DFT results

C2F4 (space group P21/c)
functional: HSE06+D3
remark: doubtful: two programs disagree under rVV10
cell volume: 154.2 Å³
number of formula units Z: 2